Within SCAN+rVV10, InAl₃P₂Sb₂ (#8) is found to have a directionally averaged hole effective mass (harmonic mean) of 0.260 m0. Within LDA, RbKCu₂Se₂ (#164) is found to have a directionally averaged hole effective mass (harmonic mean) of 0.175 m0. LaYSiN₂O₂ (#156) (in the LaYCN₂O₂ lattice) was studied in HSE06 (remark: doubtful), where its directionally averaged hole effective mass (harmonic mean) equals 1.780 m0. Within r2SCAN+D3(BJ)-ATM, Cu₂AlInW₄O₁₆ (#5) is found to have a directionally averaged hole effective mass (harmonic mean) of 2.667 m0.